ErReO₅ (I4̄) / PBE0 (remark: without LO-TO splitting) / highest Γ-point phonon frequency: 1068 1/cm
SrAs₂O₆ (P3̄1m), point defect V_{Sr}, in the growth that favours it most / r2SCAN with HSE06 band edges (remark: further charges may be stable) / formation energy ΔE_f with the Fermi level at the center of the bandgap: 2.11 eV
Gd2Ni2O5 (P4/mmm) / r2SCAN+U / C11: 333 GPa / C12: 184 GPa / C13: 42.6 GPa / C33: 222 GPa / C44: 24.6 GPa / C66: 102 GPa
EuFe2P2 (I4/mmm) / DFT-r2SCAN / absorption cross section per particle volume (C_abs/V) for a small sphere immersed in water, 400 to 700 nm: 19 μm²/μm³ / absorption cross section per particle volume (C_abs/V) for a small sphere immersed in water, 700 to 1350 nm: 5.3 μm²/μm³
TlAlMo₂O₈ (thallium aluminum molybdate) (P3̄m1), conduction-band electrons / HSE06 with spin–orbit coupling / maximum S²σ/τ at 300 K: 21 ×10¹⁰ W/(m K² s) / maximum S²σ/τ at 600 K: 29 ×10¹⁰ W/(m K² s) / maximum S²σ/τ at 900 K: 27 ×10¹⁰ W/(m K² s)
CsSb(PO4)2 (P-3) / r2SCAN shifted to the HSE06 gap / ordinary-ray index of refraction at a wavelength of 589 nm: 1.62 / refractive index at 589 nm for light polarized along c: 1.67
AlGaN₂ (0001̄) covered by PtGe₂ / r2SCAN with HSE06 band edges (remark: this method failed its lab check) / barrier height Φ_Bn: 2.60 eV / barrier height Φ_Bp: 1.58 eV
MnFeSb (F4̄3m) / r2SCAN with spin–orbit coupling / Mn orbital moment for magnetization along the a axis: 0.017 μ_B / Fe orbital moment for magnetization along the a axis: 0.125 μ_B
Ti2N2Se (P-3m1), on the lattice of Hf2N2Se / TASK / D(E) averaged from about 0.2 eV below to about 0.2 eV above E_F: 0.165 states/eV per atom
ordered CdS₀.₄Se₀.₆ (Imm2) / DFT-PBEsol / frequency of the lowest Γ-point optical mode (negative values denote imaginary frequencies): 34.20 1/cm
Sr7Ir4O15 (P21) / DFT-r2SCAN / energy offset between the first and second valence bands: 0.00 eV
Y₂PTe(101̄0) slab (P6₃/mmc), terminated by Te (out of Y₂Te) over 2 Y (out of Y₂Te) and 2 P / r2SCAN+rVV10 / scalar surface stress ½ Tr f (positive if tensile): 1.0 N/m